When CaCoGeSi2 (I4mm) is calculated with PBEsol+DMFT, the electronic specific-heat coefficient γ is 5.025 mJ/(mol K²).

When tetragonal Fe₃RhTa₄ (No. 123) is calculated with PBEsol+DMFT, the electronic specific-heat coefficient γ is 72.608 mJ/(mol K²).

When tetragonal CoPtSi (No. 129) (uniaxial [001] strain of -0.75%) is calculated with PBEsol+DMFT, the electronic specific-heat coefficient γ is 7.347 mJ/(mol K²).

When a 2D slab of monoclinic MoS₆V₂ (No. 12) (1-layer slab) is calculated with PBEsol+DMFT, the electronic specific-heat coefficient γ is 14.697 mJ/(mol K²).

When rhombohedral Pd₃Sn (No. 166) is calculated with PBEsol+DMFT, the electronic specific-heat coefficient γ is 1.528 mJ/(mol K²).

We ran PBEsol+DMFT on D019 Fe₃Ge (No. 194) (biaxially strained by -1.2% in the (0001) plane) and found that its electronic specific-heat coefficient γ is 88.16 mJ/(mol K²).

We ran PBEsol+DMFT on monoclinic B₄Nb₃W (No. 8) and found that its electronic specific-heat coefficient γ is 5.216 mJ/(mol K²).

When hexagonal CIn₂Mo₂ (No. 194) is calculated with PBEsol+DMFT, the electronic specific-heat coefficient γ is 5.480 mJ/(mol K²).

We ran PBEsol+DMFT on tetragonal AuTi₂V (No. 123) and found that its electronic specific-heat coefficient γ is 12.888 mJ/(mol K²).

When rhombohedral CoGeSr₂ (No. 160) (lattice fixed to that of Sr₂IrGe) is calculated with PBEsol+DMFT, the electronic specific-heat coefficient γ is 12.632 mJ/(mol K²).

When Ba2RhPdSn4 (Amm2) (at 6 GPa) is calculated with PBEsol+DMFT, the electronic specific-heat coefficient γ is 8.104 mJ/(mol K²).

When tetragonal AuInNi₂Sn₂ (No. 115) is calculated with PBEsol+DMFT, the electronic specific-heat coefficient γ is 7.770 mJ/(mol K²).

When VWGe (P4/nmm) is calculated with PBEsol+DMFT, the electronic specific-heat coefficient γ is 10.305 mJ/(mol K²).

We ran PBEsol+DMFT on orthorhombic CoFeRhV (No. 47) and found that its electronic specific-heat coefficient γ is 22.500 mJ/(mol K²).

We ran PBEsol+DMFT on hexagonal AlC₂Nb₄Ti (No. 187) and found that its electronic specific-heat coefficient γ is 17.840 mJ/(mol K²).

We ran PBEsol+DMFT on rhombohedral IrRh (No. 166) and found that its electronic specific-heat coefficient γ is 6.218 mJ/(mol K²).

When Pd3In2Sn3 (R-3m) (at 5 GPa) is calculated with PBEsol+DMFT, the electronic specific-heat coefficient γ is 6.192 mJ/(mol K²).

We ran PBEsol+DMFT on CoPt2Al4 (R-3m) (+2.4% biaxial strain in the (0001) plane) and found that its electronic specific-heat coefficient γ is 3.178 mJ/(mol K²).

We ran PBEsol+DMFT on tetragonal CMn₂Si₂Ti₂ (No. 139) (lattice fixed to that of Mn₂Zr₂CSi₂) and found that its electronic specific-heat coefficient γ is 50.204 mJ/(mol K²).

When tetragonal LaNiRhSbSn (No. 129) (biaxially strained by -3% in the (100) plane) is calculated with PBEsol+DMFT, the electronic specific-heat coefficient γ is 8.360 mJ/(mol K²).

When tetragonal AlNNiSc (1 0 1) (No. 129) (film thickness 9.4 Å) is calculated with PBEsol+DMFT, the electronic specific-heat coefficient γ is 5.684 mJ/(mol K²).

When rhombohedral Cu₂LaLuO₆ (No. 155) (12 GPa) is calculated with PBEsol+DMFT, the electronic specific-heat coefficient γ is 5.16 mJ/(mol K²).

We ran PBEsol+DMFT on Ti7AlO12 (P1) (remark: doubtful: the cells may differ in a second way, such as a distortion that only some of them made, so their differences needn't come from the stated change) and found that its electronic specific-heat coefficient γ is 92.40 mJ/(mol K²).

We ran PBEsol+DMFT on a (111) thin film of TeTi₃ (~7 Å thick, outermost Ti replaced by Sn) and found that its electronic specific-heat coefficient γ is 11.240 mJ/(mol K²).

We ran PBEsol+DMFT on PdNi (P3m1) and found that its electronic specific-heat coefficient γ is 34.56 mJ/(mol K²).

When orthorhombic NbRh (No. 51) is calculated with PBEsol+DMFT, the electronic specific-heat coefficient γ is 5.438 mJ/(mol K²).

We ran PBEsol+DMFT on tetragonal As₄BaCo₆ (No. 139) and found that its electronic specific-heat coefficient γ is 15.17 mJ/(mol K²).

We ran PBEsol+DMFT on monoclinic Nb₂O₁₂Sc₅ (No. 12) (biaxially strained by -1.5% in the (100) plane) and found that its electronic specific-heat coefficient γ is 2.89 mJ/(mol K²).

When rhombohedral Ge₂Ta₃Ti₃ (No. 155) (1/1 superlattice) is calculated with PBEsol+DMFT, the electronic specific-heat coefficient γ is 27.120 mJ/(mol K²).

We ran PBEsol+DMFT on monoclinic ordered TaW₀.₅Mo₀.₅C (No. 6) and found that its electronic specific-heat coefficient γ is 3.240 mJ/(mol K²).

When the (11-20) surface of WCo (R-3m) (6.7 Å film) is calculated with PBEsol+DMFT, the electronic specific-heat coefficient γ is 13.442 mJ/(mol K²).

We ran PBEsol+DMFT on Zr3TiC2Sn2 (P3m1) and found that its electronic specific-heat coefficient γ is 10.648 mJ/(mol K²).